CdBe2Se3 [Fdd2, no. 43], temperature: 900, bands: hse06, doping: 20 / r²SCAN's bands fitted to HSE06's (with spin-orbit coupling) / band gap Eg used in the calculation (HSE06 including spin–orbit interaction, overlap counted as negative): 3.27 eV
Na3P [Pmmn], temperature: 600, bands: hse06, doping: 21 / r²SCAN's bands fitted to HSE06's (with spin-orbit coupling) / band gap Eg used in the calculation (HSE06 including spin–orbit interaction, overlap counted as negative): 1.19 eV